Calculated properties

| formula | space group | method | remark | electronic thermal conductivity by Wiedemann Franz at 300 K [W/(m K)] | bulk over shear modulus | longitudinal sound speed [km/s] | transverse sound speed [km/s] | mean sound speed [km/s] | Debye temperature [K] | minimum lattice thermal conductivity [W/(m K)] |
|---|---|---|---|---|---|---|---|---|---|---|
| Al4Zr2C5 | R-3m, No. 166 | r2SCAN meta-GGA | metallic, and in good metals electrons carry most of the heat | 13 | 1.40 | 9.26 | 5.59 | 6.18 | 804 | 2.2 |